Q: What does DFT-r2SCAN give for NdNiIn in P-62m, No. 189?
A: The ρλ figure of merit along the worst transport axis is 22.6 ×10⁻¹⁶ Ω m².

Task: estimate the r²SCAN+rVV10 result for Fm-3m Ni(100) on P42/nmc ZrO2(001).
Answer: minimum distance across the interface d_min 1.98 Å and interfacial dipole energy 0.499 eV

Q: What does DFT-r2SCAN give for Mg4SnBi in C2/m?
A: The distance between the nearest magnesium and tin atoms is 2.91 Å and the distance between the nearest magnesium and bismuth atoms is 3.02 Å.

Q: What does DFT-HSE06 give for AuBiTe in C2/c, No. 15?
A: The volume per atom is 29.5 Å³/atom.

Task: estimate the DFT-r2SCAN result for the (100) surface of GaSi23 in Pm-3n.
Answer: surface energy per unit area 1.13 J m⁻²

Q: What does DFT-r2SCAN give for HfTiZn in P4/nmm, No. 129?
A: The lowest optical phonon frequency at Γ (imaginary shown as negative) is 55.95 cm⁻¹.

Task: estimate the DFT-r2SCAN result for Bi6PuO12 in R-3, No. 148.
Answer: heat of formation -1.57 eV atom⁻¹

Q: What does r²SCAN+rVV10 give for a film of rhombohedral SrZrN2(10-14) on orthorhombic LaScO3(111)?
A: The W_sep is 1.72 J m⁻², the minimum distance across the interface d_min is 2.19 Å and the interfacial dipole energy is 0.08 eV.

Task: estimate the r²SCAN+rVV10 with HSE06 band edges result for the 2D heterostructure MgAl2S4/antimonene (remark: this method failed a lab check: barrier for holes).
Answer: valence band step from MgAl2S4 to antimonene 1.123 eV

Task: estimate the DFT-HSE06 result for conduction electrons in Dy2CdGe2 in P4/mbm, No. 127.
Answer: Seebeck coefficient S at room temperature and doping concentration 1e+18 cm⁻³ 0 μV K⁻¹, Seebeck coefficient S at room temperature and doping concentration 1e+19 cm⁻³ 0 μV K⁻¹, Seebeck coefficient S at room temperature and doping concentration 1e+20 cm⁻³ 0 μV K⁻¹ and Seebeck coefficient S at room temperature and doping concentration 1e+21 cm⁻³ 1 μV K⁻¹

Task: estimate the DFT-r2SCAN result for Li2EuSiSe4 in I-42m, No. 121 (remark: without scattering by spins).
Answer: r2SCAN phonon thermal conductivity in the a direction at room temperature from Boltzmann transport theory 2.07 W/m·K, b-axis κl at room temperature obtained by solving the BTE with the r²SCAN functional 2.07 W/m·K, κph ∥ c (300 K, BTE, r2SCAN) 1.76 W/m·K, isotropic average of the lattice thermal conductivity tensor at room temperature without isotopic disorder (phonon Boltzmann equation, r2SCAN meta-GGA) 2.01 W/m·K and lattice thermal conductivity along the most conductive direction at room temperature (BTE, r2SCAN) 2.07 W/m·K

Task: estimate the DFT-PBEsol result for FeGa in P6/mmm, No. 191.
Answer: net spin moment 0.85 Bohr magnetons per atom

Task: estimate the r²SCAN+rVV10 shifted to the HSE06 gap result for C12H8Cl2N2 in P2_1/c, No. 14.
Answer: calculated offset of the absorption onset above the band gap 0.38 eV, absorption threshold for vertical transitions at α = 10 μm⁻¹ 3.50 eV and direct-transition absorption coefficient α(589 nm) 0.00 per μm

Task: estimate the r²SCAN+U shifted to the HSE06 gap result for YbFe(PO4)2 in C2/m.
Answer: absorption threshold for vertical transitions at α = 1 μm⁻¹ 3.81 eV, calculated offset of the absorption onset above the band gap 0.12 eV, absorption threshold for vertical transitions at α = 10 μm⁻¹ 4.07 eV, direct-transition absorption coefficient α(589 nm) 0.00 per μm and maximum theoretical PV efficiency for a 0.5-micrometer-thick absorber (direct absorption only) 0.3 %

Q: What does DFT-r2SCAN give for NdMg12 in I4/mmm, No. 139?
A: The Nd root mean square displacement (1D RMSD) at 298 K is 0.103 Å and the Mg root mean square displacement (1D RMSD) at 298 K is 0.120 Å.

Task: estimate the DFT-r2SCAN result for NbFeRuPt in Pmmm, No. 47.
Answer: Vzz(Nb) 0.96 ×10²¹ V/m², Nb quadrupolar coupling magnitude 7.44 MHz, frequency of the uppermost Nb NQR line 1.24 MHz, Vzz(Fe) 6.11 ×10²¹ V/m² and asymmetry parameter η of the Fe EFG tensor 0.42

Q: What does DFT-r2SCAN give for Ba6AgIn2N in P21/c?
A: The heat of formation is -0.43 eV atom⁻¹.

Q: What does r²SCAN+rVV10 give for C16H18ClNO2S in P-1?
A: The electron band mass is 11.00 m_0.

Q: What does DFT-HSE06 give for MgZn3Te4 in I-42m?
A: The net spin moment is 0.00 Bohr magnetons per atom.

Q: What does DFT-r2SCAN give for Ba3SrYb2Re2O12 in Cm, No. 8?
A: The distance between the nearest rhenium and oxygen atoms is 1.94 Å, the distance between the nearest ytterbium and oxygen atoms is 2.20 Å, the distance between the nearest strontium and oxygen atoms is 2.73 Å and the distance between the nearest barium and oxygen atoms is 2.77 Å.

Q: What does DFT-r2SCAN give for LaAsP4 in P2_1/m, No. 11 (temperature: 300 K)?
A: The lattice thermal conductivity κL is 4.2 W/m·K, the isotope-pure lattice thermal conductivity (LTC) is 4.2 W/m·K, the κL at 100 nm grain size is 2.6 W/m·K, the phonon thermal diffusivity Dph is 2.7 mm²/s, the isochoric heat capacity per unit volume is 1.57 MJ/(m³ K) and the heat-capacity-weighted phonon–phonon linewidth in per cent of frequency is 1.1.

Task: estimate the r²SCAN+U result for the (0001) surface of pyrophanite (manganese titanate).
Answer: E_vac − E_VBM 4.63 eV

Task: estimate the DFT-r2SCAN result for Eu3Ag2 in P4/mbm, No. 127.
Answer: ωp 2.54 eV, vF,rms 3.04 ×10⁵ m/s, bulk resistivity × electron mean free path 27.0 ×10⁻¹⁶ Ω m², minimum plasma energy ħω_p 2.30 eV, plasma frequency along the direction where it is highest 2.95 eV and electrical resistivity times electron mean free path (ρ·λ) for transport along the best axis 21.2 ×10⁻¹⁶ Ω m²

Q: What does PET-MAD-S 1.6 (machine-learned potential) give for ordered Sr0.5Ba0.5O2 in C2/m, No. 12?
A: The lowest optical phonon frequency at Γ (imaginary shown as negative) is 88.01 cm⁻¹.